Calculated properties

Task: estimate the PBEsol+DMFT result for orthorhombic intermetallic La$_2$Ni$_2$Zn (Immm, orthorhombic).
Answer: electronic heat capacity coefficient γ 9.290 mJ/(mol K²)

Q: What does PBEsol+DMFT give for orthorhombic ZrTaNbMoS$_8$ (Pmm2, orthorhombic)?
A: The electronic heat capacity coefficient γ is 24.42 mJ/(mol K²).